DFT results

compound & space group & theory & result & measured \\
\hline
VCr$_{2}$Pt$_{8}$ & Immm & DFT-r2SCAN & energy above hull (E$_{hull}$) 100 meV/atom; cohesive energy per atom 5.53 eV/atom; DOS(E$_{F}$) 0.58 per eV per atom; bare linear specific-heat coefficient γ$_{b}$ 15.2 mJ/(mol K²); volumetric mass density 16.77 g cm⁻³; ΔE$_{f}$ with SOC -0.319 eV/atom & - \\
Mo$_{4}$Cr$_{3}$WMn$_{4}$Al$_{4}$ & P$\bar{4}$3m & PBEsol+DMFT & γ$_{el}$ 111.98 mJ/(mol K²) & - \\
NbO$_{2}$ & C2 & DFT-r2SCAN & entropy of lattice vibrations at 50 K 3.9 J/(mol K); entropy of lattice vibrations at 100 K 13.5 J/(mol K); entropy of lattice vibrations at 200 K 36.9 J/(mol K); entropy of lattice vibrations at 298 K 57.6 J/(mol K); entropy of lattice vibrations at 600 K 102.3 J/(mol K); entropy of lattice vibrations at 1000 K 138.9 J/(mol K) & NbO2 (tetragonal, I41/a): standard entropy = 55 J/(mol K) (298 K) \\
La$_{9}$Sn$_{3}$C$_{2}$ & P$\bar{3}$m1 & DFT-r2SCAN & energy above hull (E$_{hull}$) 0.0 meV/atom; cohesive energy per atom 4.92 eV/atom; DOS(E$_{F}$) 0.76 per eV per atom; bare linear specific-heat coefficient γ$_{b}$ 25.2 mJ/(mol K²); volumetric mass density 6.58 g cm⁻³; ΔE$_{f}$ with SOC -0.605 eV/atom & - \\
HfAu$_{2}$ & I4/mmm & DFT-r2SCAN & entropy of lattice vibrations at 50 K 22.8 J/(mol K); entropy of lattice vibrations at 100 K 58.8 J/(mol K); entropy of lattice vibrations at 200 K 105.9 J/(mol K); entropy of lattice vibrations at 298 K 134.7 J/(mol K); entropy of lattice vibrations at 600 K 186.3 J/(mol K); entropy of lattice vibrations at 1000 K 224.4 J/(mol K) & - \\
Ta$_{6}$W$_{5}$Ir & Immm & DFT-r2SCAN & energy above hull (E$_{hull}$) 18 meV/atom; cohesive energy per atom 8.13 eV/atom; DOS(E$_{F}$) 0.43 per eV per atom; bare linear specific-heat coefficient γ$_{b}$ 12.1 mJ/(mol K²); volumetric mass density 18.26 g cm⁻³; ΔE$_{f}$ with SOC -0.245 eV/atom & - \\
AuAlS$_{2}$ & P6$_{3}$/mmc & DFT-r2SCAN & heat capacity C$_{v}$ at 50 K 24.0 J/(mol K); heat capacity C$_{v}$ at 100 K 45.6 J/(mol K); heat capacity C$_{v}$ at 200 K 75.2 J/(mol K); heat capacity C$_{v}$ at 298 K 86.8 J/(mol K); heat capacity C$_{v}$ at 600 K 96.4 J/(mol K); heat capacity C$_{v}$ at 1000 K 98.4 J/(mol K) & - \\
Y$_{7}$IrSe$_{5}$ & Cmc2$_{1}$ & r2SCAN+rVV10 & energy above hull (E$_{hull}$) 17 meV/atom; cohesive energy per atom 5.70 eV/atom; DOS(E$_{F}$) 0.39 per eV per atom; bare linear specific-heat coefficient γ$_{b}$ 12.1 mJ/(mol K²); volumetric mass density 6.27 g cm⁻³; ΔE$_{f}$ with SOC -1.735 eV/atom & - \\
ErPdIn & P$\bar{6}$2m & DFT-r2SCAN & energy above hull (E$_{hull}$) 0.0 meV/atom; DOS(E$_{F}$) 0.71 per eV per atom; bare linear specific-heat coefficient γ$_{b}$ 5.01 mJ/(mol K²); volumetric mass density 10.16 g cm⁻³ & - \\
Ca2NbWN5 & Cmc21 & DFT-r2SCAN & entropy of lattice vibrations at 50 K 12.6 J/(mol K); entropy of lattice vibrations at 100 K 45.0 J/(mol K); entropy of lattice vibrations at 200 K 116.1 J/(mol K); entropy of lattice vibrations at 298 K 176.4 J/(mol K); entropy of lattice vibrations at 600 K 309.6 J/(mol K); entropy of lattice vibrations at 1000 K 417.6 J/(mol K) & - \\
Hf$_{2}$Zr$_{4}$Sn$_{3}$C$_{3}$ & C2/c & DFT-r2SCAN & energy above hull (E$_{hull}$) 5 meV/atom; cohesive energy per atom 6.54 eV/atom; DOS(E$_{F}$) 0.37 per eV per atom; bare linear specific-heat coefficient γ$_{b}$ 10.4 mJ/(mol K²); volumetric mass density 8.65 g cm⁻³; ΔE$_{f}$ with SOC -0.866 eV/atom & - \\
CaNi$_{2}$Al & P4/mmm & PBEsol+DMFT & γ$_{el}$ 6.328 mJ/(mol K²) & - \\